DFT results

3R-LiTiS2 in R-3m was studied in r2SCAN, where its antiferromagnetic transition temperature equals 211 K, its T_MFA equals 540 K, its Weiss constant θ equals 511 K and its spin wave (SW) bandwidth W_SW equals 536 meV.
Within r²SCAN+U+rVV10, monoclinic CsFe2Cl6 in C2 is found to have an antiferromagnetic transition temperature of 18 K, a T_MFA of 67 K, a Weiss constant θ of -61 K, a spin wave (SW) bandwidth W_SW of 8.8 meV, a maximum magnon velocity of 3.0 km/s and a minimum spin-wave velocity of 0.83 km/s.
cubic K4Mn3SnCl12 in Im-3m was studied in r²SCAN+U+rVV10, where its antiferromagnetic transition temperature equals 61 K, its T_MFA equals 95 K, its Weiss constant θ equals -93 K, its spin wave (SW) bandwidth W_SW equals 9.8 meV and its maximum magnon velocity equals 4.4 km/s.
monoclinic AgNi(SO4)2 in C2/m was studied in r²SCAN+U, where its antiferromagnetic transition temperature equals 51 K, its T_MFA equals 95 K, its Weiss constant θ equals -130 K, its spin wave (SW) bandwidth W_SW equals 80 meV and its maximum magnon velocity equals 18 km/s.
tetragonal CaCoN in P42/mmc was studied in r2SCAN, where its antiferromagnetic transition temperature equals 627 K, its T_MFA equals 1310 K, its Weiss constant θ equals -733 K, its spin wave (SW) bandwidth W_SW equals 523 meV, its maximum magnon velocity equals 180 km/s and its minimum spin-wave velocity equals 42 km/s.
Within r²SCAN+U+rVV10, Cs3NaV2Cl9 in C2/m is found to have an antiferromagnetic transition temperature of 22 K, a T_MFA of 100 K, a Weiss constant θ of 65 K and a spin wave (SW) bandwidth W_SW of 54 meV.
tetragonal Fr2NbBr4Cl2 in I4/mmm was studied in r²SCAN+rVV10, where its antiferromagnetic transition temperature equals 6.6 K, its T_MFA equals 16 K, its Weiss constant θ equals -15 K, its spin wave (SW) bandwidth W_SW equals 8.4 meV and its maximum magnon velocity equals 6.8 km/s.
Within r2SCAN, rhombohedral Cs2RuTe3O12 in R-3m is found to have an antiferromagnetic transition temperature of 46 K, a T_MFA of 66 K, a Weiss constant θ of -75 K, a spin wave (SW) bandwidth W_SW of 18 meV, a maximum magnon velocity of 16 km/s and a minimum spin-wave velocity of 7.4 km/s.